First-principles data

formula & symmetry & system & functional & remark & result \\
\hline
monoclinic BiMgVO$_{5}$ & P2$_{1}$/c & O-site F ($\mathrm{F_{O}}$), Wyckoff position 4e at (0.24, 0.03, 0.98) & r²SCAN with HSE06 band edges & further charges may be stable & E$_{ZPL}$ (hole capture, initial charge 0) 3.07 eV; Franck–Condon shift for hole capture at charge 0 1.06 eV; average vibrational quantum for hole capture by a center of charge 0 65 meV; lower bound on the electron–phonon coupling strength (Huang–Rhys S) for hole capture at defect charge 0 16.3; classical activation energy for non-radiative capture of a hole by the defect with charge 0 0.94 eV; emission maximum assuming radiative hole capture by a center of charge 0 2.00 eV \\
monoclinic Rb$_{2}$GeS$_{3}$ & C2/m & S-site F ($\mathrm{F_{S}}$), Wyckoff position 4i (0.39, 0, 0.59) & r²SCAN+rVV10 with HSE06 band edges & - & E$_{ZPL}$ (hole capture, initial charge -1) 1.99 eV; Franck–Condon shift for hole capture at charge -1 1.08 eV; average vibrational quantum for hole capture by a center of charge -1 23 meV; lower bound on the electron–phonon coupling strength (Huang–Rhys S) for hole capture at defect charge -1 47.2; classical activation energy for non-radiative capture of a hole by the defect with charge -1 0.19 eV; emission maximum assuming radiative hole capture by a center of charge -1 0.90 eV \\
triclinic ZnGa$_{3}$ON$_{3}$ & P1 & N vacancy ($\mathrm{V_{N}}$), on the 1a site, fractional coordinates 0.15, 0.33, 0.44 & r²SCAN with HSE06 band edges & further charges may be stable & ZPL energy for electron capture by the +3 charge state 2.19 eV; relaxation energy E$_{rel}$ (electron capture, initial charge +3) 0.96 eV; mean energy of the phonons coupled to electron capture by a center of charge +3 36 meV; lower bound to the Huang-Rhys S factor for electron capture at a centre in charge state +3 27.0; classical barrier for electron capture by multiphonon emission at a center of charge +3 0.39 eV; E$_{em}$ (radiative e⁻ capture, initial charge +3) 1.23 eV \\
O3-NaRhO$_{2}$ & - & H interstitial ($\mathrm{H_{i}}$) & r²SCAN with HSE06 band edges & - & E$_{ZPL}$ (hole capture, initial charge 0) 1.78 eV; Franck–Condon shift for hole capture at charge 0 0.99 eV; emission maximum assuming radiative hole capture by a center of charge 0 0.78 eV; emission bandwidth at room temperature for hole capture by a center of charge 0 0.68 eV \\
HP2-silicon disulfide & - & Si antisite on the S site ($\mathrm{Si_{S}}$), Wyckoff position 4e at (0.41, 0.14, 0.58) & r²SCAN with HSE06 band edges & - & ZPL energy for electron capture by the +1 charge state 2.57 eV; relaxation energy E$_{rel}$ (electron capture, initial charge +1) 0.61 eV; mean energy of the phonons coupled to electron capture by a center of charge +1 35 meV; lower bound to the Huang-Rhys S factor for electron capture at a centre in charge state +1 17.4; classical barrier for electron capture by multiphonon emission at a center of charge +1 1.57 eV; E$_{em}$ (radiative e⁻ capture, initial charge +1) 1.96 eV \\
triclinic C$_{7}$H$_{10}$Al$_{3}$FNO$_{12}$P$_{3}$ & P$\bar{1}$ & H vacancy ($\mathrm{V_{H}}$), Wyckoff position 2i (0.07, 0.42, 0.41) & r²SCAN+rVV10 with HSE06 band edges & - & E$_{ZPL}$ (hole capture, initial charge -1) 4.28 eV; Franck–Condon shift for hole capture at charge -1 0.91 eV; average vibrational quantum for hole capture by a center of charge -1 104 meV; lower bound on the electron–phonon coupling strength (Huang–Rhys S) for hole capture at defect charge -1 8.8; classical activation energy for non-radiative capture of a hole by the defect with charge -1 3.10 eV; emission maximum assuming radiative hole capture by a center of charge -1 3.37 eV \\
monoclinic TiGeO$_{4}$ & P2$_{1}$/c & Ge-site Sb ($\mathrm{Sb_{Ge}}$) & r²SCAN with HSE06 band edges & further charges may be stable & E$_{ZPL}$ (hole capture, initial charge 0) 3.02 eV; Franck–Condon shift for hole capture at charge 0 0.66 eV; average vibrational quantum for hole capture by a center of charge 0 86 meV; lower bound on the electron–phonon coupling strength (Huang–Rhys S) for hole capture at defect charge 0 7.6; classical activation energy for non-radiative capture of a hole by the defect with charge 0 2.10 eV; emission maximum assuming radiative hole capture by a center of charge 0 2.36 eV \\
rhombohedral Ca$_{8}$AsP$_{3}$I$_{4}$ & R$\bar{3}$m & Ca-site Mn ($\mathrm{Mn_{Ca}}$), Wyckoff position 18h (0.16, 0.84, 0.6) & r²SCAN+rVV10 with HSE06 band edges & - & ZPL energy for electron capture by the +1 charge state 1.93 eV; relaxation energy E$_{rel}$ (electron capture, initial charge +1) 0.36 eV; mean energy of the phonons coupled to electron capture by a center of charge +1 32 meV; E$_{em}$ (radiative e⁻ capture, initial charge +1) 1.57 eV \\
orthorhombic Rb$_{2}$Li$_{14}$Pb$_{3}$O$_{14}$ & Immm & O vacancy ($\mathrm{V_{O}}$), Wyckoff position 8m (0.29, 0, 0.25) & r²SCAN with HSE06 band edges & further charges may be stable & ZPL energy for electron capture by the +2 charge state 1.74 eV; relaxation energy E$_{rel}$ (electron capture, initial charge +2) 1.12 eV; mean energy of the phonons coupled to electron capture by a center of charge +2 44 meV; lower bound to the Huang-Rhys S factor for electron capture at a centre in charge state +2 25.6; classical barrier for electron capture by multiphonon emission at a center of charge +2 0.09 eV \\
orthorhombic MgZn$_{3}$O$_{4}$ & Pmn2$_{1}$ & Mg-site Cr ($\mathrm{Cr_{Mg}}$) & r²SCAN with HSE06 band edges & further charges may be stable & E$_{ZPL}$ (hole capture, initial charge +1) 1.98 eV \\
trigonal SrZn$_{2}$As$_{2}$ & P$\bar{3}$m1 & Zn antisite on the As site ($\mathrm{Zn_{As}}$) & r²SCAN with HSE06 band edges & - & E$_{ZPL}$ (hole capture, initial charge -1) 0.60 eV; Franck–Condon shift for hole capture at charge -1 0.26 eV; average vibrational quantum for hole capture by a center of charge -1 16 meV; lower bound on the electron–phonon coupling strength (Huang–Rhys S) for hole capture at defect charge -1 15.7; classical activation energy for non-radiative capture of a hole by the defect with charge -1 0.11 eV; emission maximum assuming radiative hole capture by a center of charge -1 0.34 eV \\
2H-MoS2 & P63/mmc & Si on Mo's site & HSE06 & - & E$_{ZPL}$ (hole capture, initial charge -2) 0.84 eV; Franck–Condon shift for hole capture at charge -2 0.06 eV; emission maximum assuming radiative hole capture by a center of charge -2 0.78 eV; emission bandwidth at room temperature for hole capture by a center of charge -2 0.13 eV \\